Simulation summary

TlHoCoCl₆ (P312) was studied in r²SCAN+U+rVV10, where its unit cell volume (Z = 1) equals 259.6 Å³ and its volume per atom equals 28.84 Å³. Within MEAM (force field), FeNi₅ (P6̄2m) is found to have a unit cell volume of 66.99 Å³ and a number of atoms in the cell of 6. GeSnS3Se (P3m1) was studied in r²SCAN+D3(BJ), where its unit cell volume equals 132.3 Å³ and its number of formula units Z equals 1. Within r2SCAN, Nd₂HfN₃ (P3̄m1) is found to have a unit cell volume of 89.22 Å³, a number of formula units Z of 1 and a volume per atom of 14.87 Å³. Bi₂InSbS₆ (Cm) was studied in PBE+D3(BJ), where its unit cell volume equals 472.9 Å³, its number of formula units Z equals 2 and its volume per atom equals 23.65 Å³. Within PBEsol, Ag₅Si (Amm2) is found to have a unit cell volume of 195.4 Å³ and a number of formula units Z of 2. Within SevenNet-l3i5 (machine-learned potential), Mg₂Cd₃ZnO₆ (C2) is found to have a unit cell volume of 425.3 Å³ and a number of atoms in the cell of 24. LiAgBr₄ (C2/c) was studied in rev-vdW-DF2, where its unit cell volume (Z = 4) equals 629.0 Å³ and its volume per atom equals 26.21 Å³. NbWO₄ (Cmmm) was studied in PBEsol, where its unit cell volume (12 atoms) equals 135.7 Å³ and its volume per atom equals 11.30 Å³. Within PET-MAD-S 1.6 (machine-learned potential), InAl3As4 (Amm2) is found to have a unit cell volume of 387.4 Å³ and a number of atoms in the cell of 16. LiCrGe₂O₆ pyroxene was studied in r²SCANh, where its unit cell volume equals 430.0 Å³, its number of atoms in the cell equals 40 and its volume per atom equals 10.75 Å³. Na₂AgSn (P6₃/mmc) was studied in MACE-MPA-0 (machine-learned potential), where its unit cell volume equals 210.5 Å³, its number of formula units Z equals 2 and its volume per atom equals 26.32 Å³. Ge₃SeS₅ (R3) was studied in rev-vdW-DF2, where its unit cell volume (hexagonal axes, Z = 3) equals 548.3 Å³ and its volume per atom equals 20.31 Å³. Y₅HfN₆ (C2/m) was studied in r2SCAN, where its unit cell volume equals 335.9 Å³ and its number of atoms in the cell equals 24. Within LDA, FeB-type hafnium monosilicide is found to have a unit cell volume of 131.1 Å³ and a number of atoms in the cell of 8. Within r2SCAN, Hf₁₅SiO₃₂ (I4̄2m) is found to have a unit cell volume of 1068 Å³ and a number of atoms in the cell of 96. V2CuC (P63/mmc) was studied in r2SCAN, where its unit cell volume equals 90.64 Å³ and its number of atoms in the cell equals 8. Within r2SCAN, SrScCl5 (C2/c) is found to have a unit cell volume of 840.6 Å³ and a number of formula units Z of 4. In₂Al₃P₂As₃ (R3m) was studied in LDA, where its unit cell volume (hexagonal axes) equals 705.2 Å³ and its number of formula units Z equals 3. Within r2SCAN, Li5AuO4 (Fddd) is found to have a unit cell volume (Z = 8) of 810.4 Å³ and a volume per atom of 10.13 Å³. Within PET-OMat-S (machine-learned potential), Ta₂W₂Co (I4/mmm) (remark: not the ground state) is found to have a unit cell volume of 159.2 Å³, a number of atoms in the cell of 10 and a volume per atom of 15.92 Å³. LiLuHg6 (P-6m2) was studied in r2SCAN, where its unit cell volume equals 177.1 Å³, its number of atoms in the cell equals 8 and its volume per atom equals 22.14 Å³. VPtSi (F4̄3m) was studied in r2SCAN, where its unit cell volume equals 194.6 Å³ and its number of atoms in the cell equals 12. Within r2SCAN, Ti₃MoRh (I4mm) is found to have a unit cell volume of 154.8 Å³ and a number of formula units Z of 2.